[r2SCAN] Ag2CuPS4 (C2, monoclinic): volume of the conventional unit cell (Z = 2) = 317.8 Å³
[HSE06] CrGaF6 (P-3, trigonal): volume of the conventional unit cell (24 atoms) = 294.7 Å³, volume per atom = 12.28 Å³
[r2SCAN-L] GaBAsSb (Pmm2): volume of the conventional unit cell = 82.67 Å³, number of formula units Z = 1
[r2SCAN] Be3ZnCd2S4Se2 (P1, triclinic): volume of the conventional unit cell = 230.6 Å³, number of formula units Z = 1
[r2SCAN] ThTa2O7 (C2/m): volume of the conventional unit cell = 500.0 Å³, number of atoms in the cell = 40
[LDA+U] Ti2SiO2 (I-4m2, tetragonal): volume of the conventional unit cell = 151.7 Å³, number of formula units Z = 2
[rev-vdW-DF2] Sn4S3SeTe4 (P3m1, trigonal): volume of the conventional unit cell = 322.9 Å³, number of atoms in the cell = 12
[r2SCAN+rVV10] NaBr2 (I4/mmm, tetragonal): volume of the conventional unit cell = 171.6 Å³, number of atoms in the cell = 6
[r2SCAN+rVV10] RbLi2VS4 (Ama2, orthorhombic): volume of the conventional unit cell (32 atoms) = 787.8 Å³
[r2SCAN] KGe3TaO9 (P-6c2, hexagonal): volume of the conventional unit cell = 432.3 Å³, number of formula units Z = 2
[r2SCAN] Ba2RuSn3 (P-62m, hexagonal): volume of the conventional unit cell = 191.6 Å³, number of formula units Z = 1
[PBEsol] CaAg2InS4 (I-42m): volume of the conventional unit cell = 340.1 Å³, number of formula units Z = 2, volume per atom = 21.26 Å³
[mBEEF] wurtzite-stannite Ag2ZnSiS4: volume of the conventional unit cell = 339.1 Å³, number of atoms in the cell = 16
[r2SCAN] CaZn2WN4 (Pmn2_1, orthorhombic): volume of the conventional unit cell = 215.7 Å³, number of formula units Z = 2
[PBEsol] LaZnAl (C2/m, monoclinic): volume of the conventional unit cell = 269.1 Å³, number of atoms in the cell = 12
[r2SCAN+D4] Bi11Sb (P3m1, trigonal): volume of the conventional unit cell (Z = 1) = 425.9 Å³
[r2SCAN+SOC] BaIn3Bi2 (C2/m, monoclinic): volume of the conventional unit cell = 795.3 Å³, number of atoms in the cell = 24
[r2SCAN] AsTe2 (C2/m, monoclinic): volume of the conventional unit cell (12 atoms) = 353.8 Å³, volume per atom = 29.48 Å³
[LDA] SnGeSb2S5 (R3m, rhombohedral): volume of the conventional unit cell (hexagonal axes) = 603.6 Å³, number of formula units Z = 3
[PBE] Rh3Sn (I4/mmm, tetragonal): volume of the conventional unit cell (40 atoms) = 618.8 Å³, volume per atom = 15.47 Å³
[r2SCAN+rVV10] PtMoTe4 (P2_1/m, monoclinic): volume of the conventional unit cell (12 atoms) = 311.0 Å³, volume per atom = 25.92 Å³
[SevenNet-l3i5 (machine-learned potential)] GdNi2P2 (I4/mmm, tetragonal): volume of the conventional unit cell = 143.0 Å³, number of atoms in the cell = 10
[r2SCAN] TiGe2N4 (P2_1/m, monoclinic): volume of the conventional unit cell (14 atoms) = 180.7 Å³
[PET-OMat-S+D3(BJ) (machine-learned potential)] ZrSe2I2 (C2/m, monoclinic): volume of the conventional unit cell = 623.1 Å³, number of formula units Z = 4
[MACE-MPA-0 (machine-learned potential)] Cd2ZnSSe2 (I-4m2): volume of the conventional unit cell = 319.9 Å³, number of formula units Z = 2
[AM05] L12 Ag3In: volume of the conventional unit cell (Z = 1) = 72.48 Å³, volume per atom = 18.12 Å³
[PET-OMat-S (machine-learned potential)] L11 CuPt (R-3m): volume of the conventional unit cell (hexagonal axes, Z = 3) = 83.51 Å³
[PBE] cubic perovskite lead metastannate: volume of the conventional unit cell (Z = 1) = 69.67 Å³
[PET-OMat-S (machine-learned potential)] zinc-blende HgSe (F-43m): volume of the conventional unit cell = 246.6 Å³, number of atoms in the cell = 8
[PBEsol+D3(BJ)] cubic aluminum arsenide: volume of the conventional unit cell (Z = 4) = 181.3 Å³, volume per atom = 22.67 Å³
[PBEsol] Zr2CoNi3Si4 (C222, orthorhombic): volume of the conventional unit cell = 267.2 Å³, number of atoms in the cell = 20
[PBEsol] LaScGe2O7 (C2, monoclinic): volume of the conventional unit cell (Z = 2) = 299.5 Å³